DFT results

At the r2SCAN level, K$_2$PdCr$_9$S$_{16}$ in No. 2 shows a magnetic moment of 0.00 μB per formula unit. At the r2SCAN level, Cr$_3$CAs in No. 140 shows a total spin moment of 0.03 μB/formula unit. According to PBEsol, Ti$_3$GaVSe$_8$ in No. 160 has a magnetic moment of 2.02 μB per formula unit. At the PBEsol level, CoNiAg$_4$ in No. 123 (remark: another spin order may be lower) shows a net magnetic moment of 1.71 μB per formula unit. At the PBEsol level, WFe2Pt3 in P4/mmm (remark: other calculations of this phase find no net moment) shows a net moment of 6.54 μB per formula unit. At the r2SCAN+rVV10 level, InGaAs2 in I-42d shows a net magnetic moment per formula unit of 0.00 μB. At the r2SCAN+rVV10 level, Cs$_2$ErInBr$_6$ in No. 87 (remark: 4f moments left out) shows a magnetic moment of 0.00 μB/formula unit. According to PBEsol, Rh$_2$Co$_5$Ni in No. 160 (remark: another spin order may be lower) has a net moment per formula unit of 10.17 μB. At the HSE06 level, MnPt$_2$Co$_3$ in No. 12 (remark: doubtful: the cell isn't fully relaxed; another spin order may be lower) shows a net magnetic moment of 11.47 μB/formula unit. According to HSE06, nickel(II) antimonate (NiSb$_2$O$_6$) in No. 136 (remark: other calculations of this phase find no net moment) has a net magnetic moment of 2.00 μB/formula unit. According to r2SCAN+rVV10, NaAgIn$_2$Se$_4$ in No. 166 has a magnetic moment of 0.00 μB/formula unit. According to r2SCAN+U+rVV10, Ca$_2$Pt$_3$O$_8$ in No. 12 has a total spin moment of 0.00 μB/formula unit.